Calculated properties

At the HSE level, Ba2Cu2Cd2S5 in C2/m shows a total magnetic moment per formula unit of 0.00 μB.
According to RPBE, Cr4HfN6Zr in P3m1 (remark: another spin order may be lower) has a total magnetic moment per formula unit of 9.83 μB.
At the r²SCAN level, Bi24Pb3S4Te24Th in R3m shows a total magnetic moment per formula unit of 0.00 μB.
At the r²SCAN+rVV10 level, HgSiTe2 in I4/mcm shows a total magnetic moment per formula unit of 0.00 μB.
According to r²SCAN, FeNi7N in P1 (remark: the magnetic order is undecided) has a total magnetic moment per formula unit of 0.00 μB.
At the DFT-LDA level, NiPt in Pmmn shows a total magnetic moment per formula unit of 1.03 μB.
According to PBEsol+U+SOC, InNNd2O3 in I4mm (remark: another spin order may be lower) has a total magnetic moment per formula unit of 5.76 μB.
At the r²SCAN+U level, Ti5V7O28 in R3 (remark: the magnetic order is undecided) shows a total magnetic moment per formula unit of 1.00 μB.
At the r²SCAN level, BaP2Sn2 in P4_2mc shows a total magnetic moment per formula unit of 0.00 μB.
According to DFT-LDA, AuIrNi2 in Pmmm has a total magnetic moment per formula unit of 0.00 μB.
At the r²SCAN level, CuFO in C2/m (remark: doubtful; another spin order may be lower) shows a total magnetic moment per formula unit of 1.00 μB.
According to r²SCAN, Dy3GdNi4 in Pm (remark: 4f moments left out; the magnetic order is undecided) has a total magnetic moment per formula unit of 7.48 μB.